Calculated properties

Task: estimate the r2SCAN+rVV10 result for cubic VH₂(111) on top of cubic Cu(100), lattice match 2.
Answer: work of separation per unit area 2.61 J m⁻², minimum atom–atom distance between film and substrate 1.71 Å and contact potential difference Φ(VH₂) − Φ(Cu) -0.0544 eV

Task: estimate the r2SCAN+rVV10 result for cubic BAs(110) on top of orthorhombic LaScO₃(001).
Answer: work of separation per unit area 1.98 J m⁻², minimum atom–atom distance between film and substrate 1.45 Å and dipole potential step across the interface 2.17 eV